r2SCAN + SOC run on D022 NbAl3 [I4/mmm], electrons (remark: The undoped crystal's own electrons and holes change the coefficient by 10 μV/K or more up to 10²⁰ per cm³ at 300 K, up to 10²⁰ at 600 K and up to 10²¹ at 900 K, and the second set's often at heavier doping and lower temperature too. Those values, of which some even have their sign reversed, hang on the overlap, and on giving electrons and holes the same relaxation time. HSE06 gives these bands no gap) finished: Seebeck coefficient at 600 K (doping 1e+18 per cm³) = 14 μV/K, Seebeck coefficient at 600 K (doping 1e+19 per cm³) = 13 μV/K, Seebeck coefficient at 600 K (doping 1e+20 per cm³) = 10 μV/K, Seebeck coefficient at 600 K (doping 1e+21 per cm³) = -24 μV/K